Computed values

At the r²SCAN level, Sr2PtCuN in P4/mmm shows an electronic DOS at the Fermi energy of 0.21 per eV per atom.

According to r²SCAN, TaCo9Al2 in P4/mmm has an electronic DOS at the Fermi energy of 0.59 per eV per atom.

According to r²SCAN, LaAuIn5 in P4/mmm has an electronic DOS at the Fermi energy of 0.40 per eV per atom.

According to r²SCAN, SrAgGa in P-6m2 has an electronic DOS at the Fermi energy of 0.57 per eV per atom.

At the r²SCAN level, Zr2NbRu5Si2 in P4/mbm shows an electronic DOS at the Fermi energy of 0.46 per eV per atom.

At the r²SCAN level, Zr3Rh2IrAl3 in P-62m shows an electronic DOS at the Fermi energy of 0.61 per eV per atom.

At the r²SCAN level, Y4AgGa12 in Im-3m shows an electronic DOS at the Fermi energy of 0.34 per eV per atom.

According to r²SCAN, Mn4CoNi3Ge4 in Pm has an electronic DOS at the Fermi energy of 0.39 per eV per atom.

At the r²SCAN level, Li2RhGa in F-43m shows an electronic DOS at the Fermi energy of 0.31 per eV per atom.

At the r²SCAN level, Sc2CuGa2 in P4/mbm shows an electronic DOS at the Fermi energy of 0.60 per eV per atom.

According to r²SCAN, SmRh6Ge4 in P-6m2 has an electronic DOS at the Fermi energy of 0.35 per eV per atom.

According to r²SCAN+rVV10, PdSn4As2 in C2/m has an electronic DOS at the Fermi energy of 0.24 per eV per atom.

At the r²SCAN level, Ca3Pt2P3 in Cmcm shows an electronic DOS at the Fermi energy of 0.25 per eV per atom.

According to r²SCAN, V2Mo6Al in C2/m has an electronic DOS at the Fermi energy of 0.75 per eV per atom.

According to r²SCAN+rVV10, Na2UPo3 in C2/m has an electronic DOS at the Fermi energy of 0.20 per eV per atom.

According to r²SCAN, La2Pt3Sb in Fmmm has an electronic DOS at the Fermi energy of 0.22 per eV per atom.

According to r²SCAN, MgMnCo2C in P4/mmm has an electronic DOS at the Fermi energy of 0.40 per eV per atom.

According to r²SCAN, ScCu2Si in Cmcm has an electronic DOS at the Fermi energy of 0.39 per eV per atom.

At the r²SCAN level, Sc2HfRh4Zn in R-3m shows an electronic DOS at the Fermi energy of 0.23 per eV per atom.

At the r²SCAN level, CaYIn2 in P4/mmm shows an electronic DOS at the Fermi energy of 0.49 per eV per atom.

At the r²SCAN level, CaY3Au4 in R-3m shows an electronic DOS at the Fermi energy of 0.53 per eV per atom.

At the r²SCAN level, TaPtGe in Pnma shows an electronic DOS at the Fermi energy of 0.45 per eV per atom.

According to r²SCAN, MgAg3 in P6_3/mmc has an electronic DOS at the Fermi energy of 0.24 per eV per atom.

At the r²SCAN level, La2WMoC3 in Cm shows an electronic DOS at the Fermi energy of 0.32 per eV per atom.

According to r²SCAN, Sc2NiAs2 in P6_3mc has an electronic DOS at the Fermi energy of 0.11 per eV per atom.

According to r²SCAN, FePd3Sb8 in R-3 has an electronic DOS at the Fermi energy of 0.28 per eV per atom.

According to r²SCAN, Sc3PdGa3 in C2/m has an electronic DOS at the Fermi energy of 0.49 per eV per atom.

At the r²SCAN level, ordered Ta0.5Nb0.5Al in P4/mmm shows an electronic DOS at the Fermi energy of 0.41 per eV per atom.

According to r²SCAN, La3YIn12 in P4/mmm has an electronic DOS at the Fermi energy of 0.54 per eV per atom.

At the r²SCAN level, Mg6PdIn in P4/mmm shows an electronic DOS at the Fermi energy of 0.30 per eV per atom.

At the r²SCAN level, Ti12Sb3Te in Pmmm shows an electronic DOS at the Fermi energy of 0.74 per eV per atom.

At the r²SCAN level, MgIrPtZn in F-43m shows an electronic DOS at the Fermi energy of 0.27 per eV per atom.